Calculations on Zr2Ir3In2 (space group R-3m) with BEEF-vdW yield a volume of the unit cell (hexagonal axes, 21 atoms) of 413.3 Å³ and a volume per atom of 19.68 Å³. With r2SCAN+rVV10, we obtain for NiAs-type vanadium phosphide a volume of the unit cell (Z = 2) of 55.36 Å³. With Stillinger-Weber (force field), we obtain for CdZn4SeS3Te (space group C2) a volume of the unit cell of 927.0 Å³, a number of formula units Z of 4 and a volume per atom of 23.17 Å³. Calculations on BaAs3 (space group P21/c) with DFT-HSE06 yield a volume of the unit cell (Z = 4) of 465.6 Å³.